[DFT-r2SCAN] Zn4Si2O7(OH)2·H2O (Imm2): energy above the ground-state hull = 14 meV/atom, cohesive energy per atom = 4.53 eV per atom, D_calc = 3.48 g/cc; vs measured: density 3.5 g/cm³ (hemimorphite, specific gravity of mineral)
[r²SCAN+rVV10] Sr3Pd (Cmcm): mean net atomic charge of Sr from Bader analysis = 0.80 e, mean net atomic charge of Pd from Bader analysis = -2.40 e
[r²SCAN+rVV10] rhombohedral KAmNb6Cl18 (R3): total magnetic moment per atom = 0.26 μB/atom
[DFT-r2SCAN] tetragonal Sc4MgAl3 (P4/mmm): Mg quadrupolar coupling constant CQ (absolute value) = 1.14 MHz, highest nuclear quadrupole resonance frequency of magnesium = 0.343 MHz
[DFT-r2SCAN] tetragonal Ba5Ga2Bi(1 1 2) surface (I4/mcm): WF = 2.05 eV
[DFT-r2SCAN] rhombohedral InVO2 (R-3m), [0001]–[1-100] shear strain: +1.5% (remark: without LO-TO splitting): highest phonon wavenumber at q = 0 (without LO–TO splitting) = 501 1/cm
[r²SCAN+rVV10] monoclinic TlBr5 (Cm): average Bader volume of Tl = 31.4 Å3, average Bader volume of Br = 33.9 Å3
[r²SCAN+U] monoclinic Cu3Fe(PO4)4 (Pm): D_calc = 3.50 g/cc
[HSE06+SOC] anti-Ruddlesden–Popper Ca4As2O (I4/mmm), electrons: absolute Seebeck coefficient S(T = 600 K) at doping level N = 1e+18 cm⁻³ = -452 μV K⁻¹, absolute Seebeck coefficient S(T = 600 K) at doping level N = 1e+19 cm⁻³ = -258 μV K⁻¹, absolute Seebeck coefficient S(T = 600 K) at doping level N = 1e+20 cm⁻³ = -99 μV K⁻¹
[DFT-HSE06] monoclinic iodyl disulfate (S2I2O11) (P21/c), O interstitial: E(3+/2+) - E_VBM = 0.23 eV, E_CBM - E(3+/2+) = 4.10 eV, E(2+/+) - E_VBM = 1.73 eV, E_CBM - E(2+/+) = 2.60 eV
[r²SCAN+rVV10 with HSE06 band edges] NbRu(101) (P4/mmm)/ZrCoBi(110) (F-43m) interface (remark: this method failed a lab check: a barrier's change between two metals on one substrate): electron injection barrier = 0.0149 eV, hole injection barrier = 1.28 eV
[r²SCAN shifted to the HSE06 gap] cubic Ra2LuNbO6 (Fm-3m): optical absorption edge at 10 μm⁻¹ (direct transitions only) = 4.71 eV, linear absorption coefficient (direct transitions, 589 nm) = 0.00 per μm, ideal solar cell efficiency for a 0.5 μm thick absorber with direct absorption only = 0.0 %
[DFT-r2SCAN] La2Pt4InSn (P-3m1), 119Sn Mössbauer spectrum: Sn isomer shift δ (vs. CaSnO3 or SnO2) = 1.58 mm/s, QS(Sn) = -0.79 mm/s, tin electric field gradient (Vzz) = 9.52 ×10²¹ V/m², quadrupole asymmetry parameter for tin = 0.00
[r²SCAN+SOC] kukharenkoite-(La) (Ba2La(CO3)3F), electron transport (remark: The electrons are so heavy that they may hop rather than move in bands, which the calculation assumes): absolute Seebeck coefficient S(T = 300 K) at doping level N = 1e+18 cm⁻³ = -857 μV K⁻¹, absolute Seebeck coefficient S(T = 300 K) at doping level N = 1e+19 cm⁻³ = -658 μV K⁻¹, absolute Seebeck coefficient S(T = 300 K) at doping level N = 1e+20 cm⁻³ = -460 μV K⁻¹, absolute Seebeck coefficient S(T = 300 K) at doping level N = 1e+21 cm⁻³ = -262 μV K⁻¹
[HSEsol] orthorhombic CaMg7Cd24Te32 (Fmm2): cell volume per atom = 34.0 A^3/atom
[OFR2] W5CoRu5Pt (Imm2) (remark: doubtful: it includes the strain energy of another functional's geometry): ΔEf = 0.02 eV per atom
[DFT-r2SCAN] monoclinic Li2Cu2NpS4 (C2/m): ΔE to next VB (same spin) = 0.23 eV
[DFT-r2SCAN] monoclinic SrNi2BiSb (P21/m): unscreened Drude plasma frequency ħω_p = 3.66 eV, lowest principal unscreened plasma frequency = 2.19 eV, energy of the lowest-lying plasmon = 13.79 eV, plasmonic FOM (−Re ε/Im ε) at 633 nm = 0.31, solar absorptance of an opaque sample = 44 %, visible light transmittance of a 10 nm film = 49 %
[r²SCAN+D3(BJ)] trigonal TiPt4Se5Te5 (P3m1): D(E) averaged from about 0.4 eV below to about 0.4 eV above EF = 0.367 states/eV per atom, spin polarisation in the vicinity of the Fermi level = 9.76 %, largest single-site spin moment (m_max) = 0.158 Bohr magnetons
[r²SCAN+rVV10 shifted to the HSE06 gap] monoclinic Tl3LaTb2Se6 (C2/m) (remark: 4f levels left out): calculated absorption onset energy minus bandgap = 0.96 eV, optical absorption edge at 10 μm⁻¹ (direct transitions only) = 3.42 eV, linear absorption coefficient (direct transitions, 589 nm) = 0.00 per μm, ideal solar cell efficiency for a 0.5 μm thick absorber with direct absorption only = 5.3 %
[DFT-r2SCAN] tetragonal Y2Pd5Au (I4/mmm): partial DOS of Y 4d states at EF per eV and Y atom = 0.24, partial DOS of Pd 4d states at EF per eV and Pd atom = 0.041, partial DOS of Au 5d states at EF per eV and Au atom = 0.011
[DFT-r2SCAN] HfFeSi (P-62m): shear modulus μ = 101 GPa, tensile modulus = 249 GPa, Poisson's ratio ν = 0.23, D_calc = 9.82 g/cc, bulk modulus −V(∂P/∂V) = 156 GPa, universal anisotropy = 0.77
[DFT-r2SCAN] Zr4GaGe3 (Pm): (ρλ)_max (worst transport axis) = 36.3 ×10⁻¹⁶ Ω m²
[DFT-r2SCAN] rhombohedral Mn2InCr3Se8 (R-3m): electron mass m* in the basal (ab) plane = 0.44 m₀, electron effective mass along c = 0.21 m₀